First-principles data

IrNb in Pmma
functional: r²SCAN
unit-cell volume: 63.90 Å³
number of atoms in the cell: 4

K2CaC2O6 in R-3m
functional: SCAN
unit cell volume (hexagonal axes, 33 atoms): 449.0 Å³

GaNbO6Pb2 in Amm2
functional: GGA-PBEsol
unit-cell volume: 254.1 Å³
number of atoms in the cell: 20
volume per atom: 12.70 Å³

BaBiFe2P in I4mm
functional: MACE-MPA-0 (machine-learned potential)
unit cell volume: 213.3 Å³
number of formula units Z: 2

Br2ILa2 in C2/m
functional: r²SCAN+rVV10
cell volume V: 716.8 Å³
number of atoms in the cell: 20
volume per atom: 35.84 Å³

AgO2Sb in Pmc2_1
functional: LDA
unit cell volume (Z = 2): 113.0 Å³
volume per atom: 14.13 Å³

NbS in P-6m2
functional: TM
cell volume V (Z = 1): 30.72 Å³

ScCu3Al2 in P63/mmc
functional: r²SCAN
volume of the conventional unit cell: 173.9 Å³
number of formula units Z: 2

AgZr2 in I4/mmm
functional: LDA
volume of the conventional unit cell (Z = 2): 119.8 Å³

AgGaTe2 in Fdd2
functional: PET-OMat-S (machine-learned potential)
unit-cell volume: 1015 Å³
number of atoms in the cell: 32

KAgMoS4 in I-4
functional: r²SCAN
unit cell volume (14 atoms): 372.3 Å³

SnSSe in P3m1
functional: LDA
unit cell volume: 208.4 Å³
number of formula units Z: 3

AlCo6Ir2Ta3 in Cm
functional: GGA-PBEsol
unit cell volume (Z = 2): 310.7 Å³
volume per atom: 12.95 Å³

ZnCd2HgSe4 in Pmm2
functional: r²SCAN
unit cell volume: 218.7 Å³
number of formula units Z: 1
volume per atom: 27.34 Å³

O4SiZr in I4_1/amd
functional: GGA-PBEsol
volume of the conventional unit cell: 262.2 Å³
number of formula units Z: 4

Sb5AlN3P3 in P3m1
functional: LDA
remark: doubtful: it relaxed to a cell whose proportions differ from the given one's by over 8%
volume of the conventional unit cell (Z = 1): 267.1 Å³